Calculated properties

We ran r2SCAN+rVV10 on hexagonal KPbP (space group P6$_3$mc) and found that its ΔE(VB1–VB2) is 0.55 eV.